Computed values

crystal & space group & case & method & result \\
\hline
tetragonal CsZn4As3 & P4/mmm & at 300 kelvin & DFT-r2SCAN & median speed (heat carriers along the best direction) 1.5 km/s; median lifetime (heat carriers along the best direction) 5.4 ps \\
KZn2(BO3)Br2 & R32 & at 300 K & DFT-r2SCAN & median speed (heat carriers) 1.6 km/s \\
CuS$_{2}$F & C222$_{1}$ & at 300 K & r2SCAN+rVV10 & median speed (heat carriers along the worst direction) 1.6 km/s; median lifetime (heat carriers along the worst direction) 4.5 ps \\
BaSb$_{2}$O$_{6}$ & P$\bar{3}$1m & at 600 K & DFT-r2SCAN & median speed (heat carriers along the worst direction) 1.6 km/s; median lifetime (heat carriers along the worst direction) 6.7 ps \\
lanthanum yttrium sulfide (LaYS$_{3}$) & Pnma & at 600 K & DFT-r2SCAN & median speed (heat carriers along the best direction) 2.2 km/s; median lifetime (heat carriers along the best direction) 2.4 ps \\
Y2PdO4 & Pbca & at 600 K & DFT-r2SCAN & median speed (heat carriers along the worst direction) 2.5 km/s; median lifetime (heat carriers along the worst direction) 3.5 ps \\
magnesium iron oxide (Mg$_{2}$FeO$_{4}$) & Cmmm & at 600 K & r2SCAN+U & median speed (heat carriers along the worst direction) 3.3 km/s; median lifetime (heat carriers along the worst direction) 2.8 ps \\
beta-ZrNBr & - & at 600 K & r2SCAN+rVV10 & median speed (heat carriers along the worst direction) 1.6 km/s; median lifetime (heat carriers along the worst direction) 37 ps \\
rubidium bismuth sulfide (RbBi$_{3}$S$_{5}$) & Pnma & at 300 K & r2SCAN+rVV10 & median speed (heat carriers along the worst direction) 0.87 km/s; median lifetime (heat carriers along the worst direction) 18 ps \\
gallium selenide (GaSe) & C2/m & at 600 K & r2SCAN+rVV10 & median speed (heat carriers along the best direction) 1.6 km/s; median lifetime (heat carriers along the best direction) 13 ps \\
RbYSe$_{2}$O$_{6}$ & Pnma & at 300 K & DFT-r2SCAN & median speed (heat carriers along the best direction) 1.7 km/s; median lifetime (heat carriers along the best direction) 4.5 ps \\
MoW$_{3}$Te$_{6}$Se$_{2}$ & P$\bar{6}$m2 & at 300 K & r2SCAN+rVV10 & median speed (heat carriers along the best direction) 1.9 km/s; median lifetime (heat carriers along the best direction) 47 ps \\
BaAs2O6 & C2/c & at 600 K & DFT-r2SCAN & median speed (heat carriers along the best direction) 2.0 km/s; median lifetime (heat carriers along the best direction) 3.3 ps \\
La$_{4}$O$_{4}$Se$_{2}$S & Amm2 & at 300 K & DFT-r2SCAN & median speed (heat carriers along the worst direction) 1.7 km/s; median lifetime (heat carriers along the worst direction) 22 ps \\
Ac3O4I & P4/mmm & at 300 K & DFT-r2SCAN & median speed (heat carriers along the best direction) 1.5 km/s; median lifetime (heat carriers along the best direction) 7.9 ps \\
TmOI & P4/nmm & at 600 K & r2SCAN+rVV10 & median speed (heat carriers along the worst direction) 1.2 km/s; median lifetime (heat carriers along the worst direction) 22 ps \\
MoO$_{5}$P & Cc & at 300 K & r2SCAN+U & median speed (heat carriers along the best direction) 3.0 km/s; median lifetime (heat carriers along the best direction) 12 ps \\
MnPtSbO6 & C2/c & at 300 K & r2SCAN+U & median speed (heat carriers along the best direction) 2.3 km/s; median lifetime (heat carriers along the best direction) 15 ps \\
CaB$_{4}$O$_{6}$F$_{2}$ & P$\bar{1}$ & at 300 K & DFT-r2SCAN & median speed (heat carriers along the best direction) 2.3 km/s \\
SrGe$_{3}$S$_{4}$ & Pm & at 600 K & DFT-r2SCAN & median speed (heat carriers along the best direction) 1.5 km/s; median lifetime (heat carriers along the best direction) 1.7 ps \\
GeAs & R3m & at 600 K & r2SCAN+rVV10 & median speed (heat carriers along the worst direction) 1.2 km/s; median lifetime (heat carriers along the worst direction) 78 ps \\
sodium manganese chromium selenide (Na$_{2}$MnCr$_{2}$Se$_{6}$) & C2/m & at 600 K & DFT-r2SCAN & median speed (heat carriers along the best direction) 2.0 km/s; median lifetime (heat carriers along the best direction) 3.1 ps \\
MnP$_{2}$O$_{8}$ & C2/c & at 600 K & r2SCAN+U & median speed (heat carriers along the best direction) 3.1 km/s; median lifetime (heat carriers along the best direction) 3.2 ps \\
AgPt2Se3 & P-3m1 & at 300 K & DFT-r2SCAN & median speed (heat carriers along the worst direction) 1.0 km/s; median lifetime (heat carriers along the worst direction) 14 ps \\
MoSeCl$_{3}$ & C2/c & at 300 K & r2SCAN+U+rVV10 & median speed (heat carriers along the worst direction) 1.2 km/s; median lifetime (heat carriers along the worst direction) 13 ps \\
BaHo2O4 & Pnma & at 600 K & DFT-r2SCAN & median speed (heat carriers along the best direction) 2.0 km/s; median lifetime (heat carriers along the best direction) 3.2 ps \\
AgSi$_{2}$BO$_{6}$ & C2/c & at 300 K & DFT-r2SCAN & median speed (heat carriers along the best direction) 3.7 km/s; median lifetime (heat carriers along the best direction) 1.2 ps \\
Bi2AsS2 & C2/m & at 300 K & r2SCAN+rVV10 & median speed (heat carriers along the worst direction) 1.0 km/s; median lifetime (heat carriers along the worst direction) 26 ps \\
Ca$_{3}$P$_{3}$N$_{7}$ & P2/c & at 300 K & DFT-r2SCAN & median speed (heat carriers along the best direction) 2.4 km/s; median lifetime (heat carriers along the best direction) 0.83 ps \\
CuAu-ordered AlCuSe$_{2}$ & - & at 300 K & r2SCAN+rVV10 & median speed (heat carriers along the best direction) 1.8 km/s; median lifetime (heat carriers along the best direction) 4.7 ps \\
SrRuIrO6 & P312 & at 300 K & DFT-r2SCAN & median speed (heat carriers along the best direction) 2.0 km/s; median lifetime (heat carriers along the best direction) 10 ps \\
thallium gold sulfide (Tl$_{2}$Au$_{4}$S$_{3}$) & Pmmn & at 300 K & DFT-r2SCAN & median speed (heat carriers along the worst direction) 0.69 km/s; median lifetime (heat carriers along the worst direction) 8.6 ps \\